Calculated properties

formula; space group; functional; result
TaSbO₅; P4/n, tetragonal; PBEsol; "unit-cell volume (Z = 2) 187.8 Å³; volume per atom 13.42 Å³"
scandium aluminum nitride ScAlN₂; R3̄m, rhombohedral; LDA; "unit-cell volume (hexagonal axes) 114.1 Å³; number of formula units Z 3"
TiGeTe₆; C2/m, monoclinic; r2SCAN+rVV10; "conventional cell volume 953.3 Å³; number of formula units Z 4"
lanthanum copper manganese sulfide La₄Cu₆MnS₁₀; P1̄, triclinic; r2SCAN+D4; cell volume (21 atoms) 401.3 Å³
intermetallic LaY; P4/nmm, tetragonal; PBE; "cell volume V 139.7 Å³; number of formula units Z 2; volume per atom 34.93 Å³"
MgHgZn2Te4; P3m1; PBEsol; unit-cell volume (8 atoms) 246.7 Å³
strontium niobium oxide SrNb₂O₅; P4/mmm, tetragonal; r²SCAN; "cell volume (48 atoms) 650.4 Å³; volume per atom 13.55 Å³"
sodium chromium oxide Na₂CrO₄; Cmcm, orthorhombic; r²SCAN; unit-cell volume (Z = 4) 378.6 Å³
Cs₂Zr(BO₃)₂; R3̄m, rhombohedral; r2SCAN+rVV10; "volume of the unit cell (hexagonal axes) 505.9 Å³; number of atoms in the cell 33"
thorium osmium boride ThOs₄B₄; P4₂/n, tetragonal; r²SCAN; "unit cell volume (Z = 2) 230.8 Å³; volume per atom 12.82 Å³"
intermetallic BaAgZn₆; P4/mmm, tetragonal; WC; "conventional cell volume 155.5 Å³; number of atoms in the cell 8"
intermetallic EuCa₂Sn₄; Immm, orthorhombic; r²SCAN; "cell volume 432.2 Å³; number of atoms in the cell 14"
TiTaVN3; C2; PET-OMAD-S (machine-learned potential); conventional cell volume (12 atoms) 113.6 Å³
yttrium scandium indium nitride YSc₂InN₄; I4̄m2, tetragonal; PET-OMAD-S (machine-learned potential); "cell volume 197.4 Å³; number of formula units Z 2"
intermetallic WRuAl₃; I4mm, tetragonal; PBE; cell volume (Z = 2) 145.7 Å³
rubidium iron fluoride Rb₂FeF₆; C2/m, monoclinic; r2SCAN+U; "unit cell volume 282.8 Å³; number of formula units Z 2; volume per atom 15.71 Å³"